Computed values

Task: estimate the DFT (r2SCAN) result for Ge in place of Ga at the interface of Au(001) on β-Ga2O3(100) (0.71×10¹⁴ per cm²) (remark: an idealized interface; this method failed its lab check on Si and Ge).
Answer: segregation energy from bulk β-Ga2O3 -0.16 eV and electron Schottky barrier height shift, doped minus undoped 0.06 eV